Simulation summary

[DFT-r2SCAN] C54-titanium disilicide, dilute Ru impurity (remark: it replaces Ti): heat of solution at saturation = 0.55 eV, change of volume = -5.6 Å³ per solute atom
[DFT-r2SCAN] Ti₄GeSi₇ (I2₁2₁2₁, #24), dilute B at the Si position (B_Si): heat of solution at saturation = 2.56 eV, change of volume = -5.9 Å³ per solute atom
[DFT-r2SCAN] YNi12B6 (R-3m), dilute Sn solute (remark: it replaces Ni): heat of solution at saturation = 1.74 eV, change of volume = 9.2 Å³ per solute atom
[DFT-r2SCAN] dichromium boride (Cr₂B) (I4/mcm, #140), dilute Mn impurity (remark: it replaces Cr): heat of solution at saturation = 0.06 eV, change of volume = 0.6 Å³ per solute atom, solute moment = 2.1 μB
[DFT-r2SCAN] Sr2AuN (Cmcm), dilute Si solute (remark: it replaces Sr): heat of solution at saturation = 1.28 eV, change of volume = -25.1 Å³ per solute atom
[DFT-r2SCAN] Fe₆Ge₅ (C2/m, #12), dilute Y impurity (remark: it replaces Ge): heat of solution at saturation = 2.15 eV, change of volume = 17.3 Å³ per solute atom, solute moment = -0.2 μB
[DFT-r2SCAN] TaN (P-62m), dilute F solute on N's site: heat of solution at saturation = 4.16 eV, change of volume = 4.1 Å³ per solute atom
[DFT-r2SCAN] Hf₅Ge₃ (P6₃/mcm, #193), dilute P impurity (remark: it replaces Ge): heat of solution at saturation = 0.43 eV, change of volume = -4.3 Å³ per solute atom
[DFT-r2SCAN] epsilon-Cu₃Sn (Pmmn, #59), dilute Sr impurity (remark: it replaces Sn): heat of solution at saturation = 3.00 eV, change of volume = 15.7 Å³ per solute atom
[DFT-r2SCAN] niobium phosphide (NbP) (I4₁md, #109), dilute Sb impurity (remark: it replaces P): heat of solution at saturation = 1.20 eV, change of volume = 10.5 Å³ per solute atom
[DFT-r2SCAN] Ni₂Ta₉S₆ (P6̄2m, #189), dilute Nb impurity (remark: it replaces Ta): heat of solution at saturation = 0.01 eV, change of volume = 0.4 Å³ per solute atom